We ran HSE06 hybrid DFT on HgSc₂SeTe₃ (P1) and found that its unit cell volume is 249.3 Å³ and its number of formula units Z is 1.

We ran r2SCAN+SOC on AuLi₄ (I4/mmm) and found that its unit cell volume (Z = 2) is 171.8 Å³.

When RbBaBr3 (Pmmn) is calculated with MACE-MPA-0 (machine-learned potential), the conventional cell volume is 421.2 Å³ and the number of atoms in the cell is 10.

We ran r2SCAN+D3(BJ) on epsilon-GaTe (P-6m2) and found that its volume of the unit cell (Z = 4) is 243.0 Å³.

We ran PET-MAD-S 1.6 (machine-learned potential) on V3Pd6Cu2Ag (Cmmm) and found that its volume of the unit cell is 340.7 Å³ and its number of formula units Z is 2.

We ran HSE06+D3 on AlClBrI (P2₁/m) and found that its unit cell volume (8 atoms) is 324.6 Å³.

When Ge₃Ga₂Te₆ (R3m) is calculated with DFT-LDA, the unit-cell volume (hexagonal axes, 33 atoms) is 856.5 Å³.

When LiGdO₂ (Pnma) is calculated with r2SCAN meta-GGA, the unit cell volume (16 atoms) is 184.8 Å³ and the volume per atom is 11.55 Å³.

When PdPtAu₂ (P-6m2) is calculated with DFT-LDA, the unit cell volume is 62.39 Å³ and the number of atoms in the cell is 4.

We ran rev-vdW-DF2 on Al2B2N3P (Pmm2) and found that its conventional cell volume (8 atoms) is 94.65 Å³ and its volume per atom is 11.83 Å³.

When In₃P₂As (I-4m2) is calculated with MACE-MPA-0 (machine-learned potential), the volume of the unit cell is 331.3 Å³ and the number of formula units Z is 2.

We ran HSE06 hybrid DFT on RbSr₂BiO₅ (Immm) and found that its conventional cell volume is 308.2 Å³, its number of formula units Z is 2 and its volume per atom is 17.12 Å³.

When Ga₂ThI₆ (P2₁/c) is calculated with r2SCAN+rVV10, the conventional cell volume is 727.6 Å³ and the number of formula units Z is 2.

We ran r2SCAN meta-GGA on K₂ICl₂ (I4/m) and found that its unit cell volume is 696.0 Å³ and its number of atoms in the cell is 20.

When ordered ZnS₀.₂Te₀.₈ (R3m) is calculated with DFT (PBEsol), the conventional cell volume (hexagonal axes) is 784.7 Å³ and the number of atoms in the cell is 30.

When Sr₂Fe₂Ge₂C (C2/m) is calculated with r2SCAN meta-GGA, the unit cell volume (Z = 2) is 276.2 Å³.

When LaMg₃Zn₂ (P6/mmm) is calculated with DFT (PBEsol), the volume of the conventional unit cell (6 atoms) is 131.5 Å³.

We ran SOGGA on Ce₂O₂S (P-3m1) and found that its cell volume V (Z = 1) is 86.92 Å³ and its volume per atom is 17.38 Å³.

We ran DFT (PBEsol) on Sc2InAlN4 (Cm) and found that its volume of the conventional unit cell is 173.1 Å³ and its number of atoms in the cell is 16.

When GeSe₂O₆ (P2₁/c) is calculated with MACE-MPA-0 (machine-learned potential), the volume of the unit cell (18 atoms) is 267.5 Å³.

We ran CHGNet 0.3.0 (machine-learned potential) on BaBi₂O₄ (C2/m) and found that its cell volume V is 294.4 Å³ and its number of atoms in the cell is 14.

We ran r2SCAN meta-GGA on YNbON₂ (Pmc2₁) and found that its cell volume is 130.4 Å³ and its number of atoms in the cell is 10.

We ran DFT (PBEsol) on TiW₂ (Fmmm) and found that its cell volume is 187.9 Å³ and its number of atoms in the cell is 12.

We ran r2SCAN+rVV10 on Sc₅Hf₅Si₆ (Amm2) and found that its volume of the conventional unit cell is 604.2 Å³ and its number of formula units Z is 2.